First-principles data

When the manganese tin sulfide Mn₂SnS₆ in C2/m is calculated with r2SCAN+rVV10 shifted to the HSE06 gap, the theoretical blueshift of the absorption onset from the bandgap is 0.40 eV, the direct absorption edge (α = 10 μm⁻¹) is 1.69 eV, the coefficient of direct absorption for 589 nm light is 35 per μm and the photovoltaic efficiency limit of a 0.5 μm film from direct optical transitions is 22.2 %.

We ran r2SCAN+rVV10 shifted to the HSE06 gap on the cesium mercury bromide CsHg₂Br in P2₁/m and found that its theoretical blueshift of the absorption onset from the bandgap is 0.76 eV, its direct absorption edge (α = 10 μm⁻¹) is 2.19 eV, its coefficient of direct absorption for 589 nm light is 0.00 per μm and its photovoltaic efficiency limit of a 0.5 μm film from direct optical transitions is 11.1 %.

When the barium tin arsenide Ba₄SnAs₄ in P4₂/nmc is calculated with r2SCAN+rVV10 shifted to the HSE06 gap, the theoretical blueshift of the absorption onset from the bandgap is 0.42 eV, the direct absorption edge (α = 10 μm⁻¹) is 1.80 eV, the coefficient of direct absorption for 589 nm light is 14 per μm and the photovoltaic efficiency limit of a 0.5 μm film from direct optical transitions is 19.8 %.

We ran r2SCAN+U shifted to the HSE06 gap on the zinc chromium oxide ZnCr₂O₆ in C2/m and found that its theoretical blueshift of the absorption onset from the bandgap is 0.56 eV, its direct absorption edge (α = 10 μm⁻¹) is 3.01 eV, its coefficient of direct absorption for 589 nm light is 0.00 per μm and its photovoltaic efficiency limit of a 0.5 μm film from direct optical transitions is 4.6 %.

When Li2CaHfSe4 in P2/m is calculated with r2SCAN shifted to the HSE06 gap, the theoretical blueshift of the absorption onset from the bandgap is 0.18 eV, the direct absorption edge (α = 10 μm⁻¹) is 3.13 eV, the coefficient of direct absorption for 589 nm light is 1.9 per μm and the photovoltaic efficiency limit of a 0.5 μm film from direct optical transitions is 22.9 %.

We ran r2SCAN+rVV10 shifted to the HSE06 gap on Br1 Cl3 Cu2 in C2/m and found that its theoretical blueshift of the absorption onset from the bandgap is 0.73 eV, its direct absorption edge (α = 10 μm⁻¹) is 2.64 eV, its coefficient of direct absorption for 589 nm light is 0.00 per μm and its photovoltaic efficiency limit of a 0.5 μm film from direct optical transitions is 8.0 %.

We ran r2SCAN+rVV10 shifted to the HSE06 gap on CrSeBr (chromium selenide bromide) in Pmmn and found that its theoretical blueshift of the absorption onset from the bandgap is 0.01 eV, its direct absorption edge (α = 10 μm⁻¹) is 1.24 eV and its photovoltaic efficiency limit of a 0.5 μm film from direct optical transitions is 31.6 %.

We ran r2SCAN shifted to the HSE06 gap on LaSeF (lanthanum fluoroselenide) in P6̄m2 and found that its theoretical blueshift of the absorption onset from the bandgap is 0.05 eV, its direct absorption edge (α = 10 μm⁻¹) is 3.51 eV, its coefficient of direct absorption for 589 nm light is 0.00 per μm and its photovoltaic efficiency limit of a 0.5 μm film from direct optical transitions is 17.2 %.

We ran r2SCAN+rVV10 shifted to the HSE06 gap on F6 Po1 Tc1 in C2/m and found that its theoretical blueshift of the absorption onset from the bandgap is 0.13 eV, its direct absorption edge (α = 10 μm⁻¹) is 3.35 eV, its coefficient of direct absorption for 589 nm light is 3.7 per μm and its photovoltaic efficiency limit of a 0.5 μm film from direct optical transitions is 19.1 %.

We ran r2SCAN shifted to the HSE06 gap on Lu2 O5 Se2 Ti2 in I4/mmm and found that its theoretical blueshift of the absorption onset from the bandgap is 0.82 eV, its direct absorption edge (α = 10 μm⁻¹) is 2.90 eV, its coefficient of direct absorption for 589 nm light is 4.3 per μm and its photovoltaic efficiency limit of a 0.5 μm film from direct optical transitions is 13.4 %.

We ran r2SCAN+rVV10 shifted to the HSE06 gap on the yttrium tin selenide Y₂SnSe₄ in Cmcm and found that its theoretical blueshift of the absorption onset from the bandgap is 0.57 eV, its direct absorption edge (α = 10 μm⁻¹) is 2.85 eV, its coefficient of direct absorption for 589 nm light is 1.0 per μm and its photovoltaic efficiency limit of a 0.5 μm film from direct optical transitions is 13.2 %.

When the silver nickel fluoride AgNiF₆ in P2₁/c is calculated with r2SCAN+U shifted to the HSE06 gap, the theoretical blueshift of the absorption onset from the bandgap is 0.31 eV, the direct absorption edge (α = 10 μm⁻¹) is 2.18 eV, the coefficient of direct absorption for 589 nm light is 0.81 per μm and the photovoltaic efficiency limit of a 0.5 μm film from direct optical transitions is 18.2 %.